DFT results

Sc2CoNiGa2 (Pmc2_1); PBE; unit-cell volume 188.5 Å³; number of atoms in the cell 12
titanium dioxide (TiO2) (P4_2/nmc); r2SCAN+SOC; unit-cell volume (Z = 2) 59.02 Å³
Ag3AlGa2S6 (P31m); PBEsol; unit-cell volume (12 atoms) 218.4 Å³
orthorhombic perovskite calcium zirconate; BLYP; unit-cell volume 269.6 Å³; number of atoms in the cell 20
Ni3Ga (I4/mmm); SOGGA11; unit-cell volume 98.66 Å³; number of atoms in the cell 8
K2Li4PSb (Pmm2); PBEsol; unit-cell volume 192.4 Å³; number of atoms in the cell 8
KSbS (P2_1/m); r2SCAN; unit-cell volume (Z = 2) 211.2 Å³
Y3AsSe2 (Immm); r2SCAN+rVV10; unit-cell volume (Z = 2) 287.2 Å³; volume per atom 23.93 Å³
V7Mo (I4/mmm); PBEsol; unit-cell volume (Z = 2) 211.4 Å³; volume per atom 13.21 Å³
PbSc2S4 (Cmcm); r2SCAN; unit-cell volume 611.0 Å³; number of formula units Z 4
Co3Ni2Si10 (C2/m); PBEsol; unit-cell volume (30 atoms) 378.2 Å³; volume per atom 12.61 Å³
AlGaAsSb (Cc); HISS; unit-cell volume 407.2 Å³; number of formula units Z 4; volume per atom 25.45 Å³